First-principles data

Q: What does r²SCAN+D3 give for F3 Sb1 (#40)?
A: The unit cell volume (Z = 4) is 254.1 Å³.

Task: estimate the r²SCAN+rVV10 result for Cd3 I3 P1 (#164).
Answer: cell volume V (Z = 2) 449.0 Å³ and volume per atom 32.07 Å³

Task: estimate the MACE-MPA-0 (machine-learned potential) result for Co2 Sn1 Zr2 (#65).
Answer: conventional cell volume 177.5 Å³ and number of atoms in the cell 10

Task: estimate the r²SCAN+rVV10 result for Na4BaBi2 (R-3m).
Answer: cell volume (hexagonal axes) 684.0 Å³ and number of atoms in the cell 21

Q: What does DFT-LDA give for C1 Ge3 Si1 Sn3 (#156)?
A: The unit cell volume is 188.2 Å³, the number of formula units Z is 1 and the volume per atom is 23.53 Å³.

Task: estimate the MACE-MPA-0 (machine-learned potential) result for Al2 As3 B2 N1 (#8).
Answer: unit cell volume (16 atoms) 267.1 Å³

Q: What does r²SCAN+rVV10 give for rock-salt LaTe?
A: The conventional cell volume is 269.8 Å³ and the number of atoms in the cell is 8.

Task: estimate the r2SCAN meta-GGA result for H2 K1 Rb1 (#166).
Answer: volume of the unit cell (hexagonal axes) 297.6 Å³ and number of formula units Z 3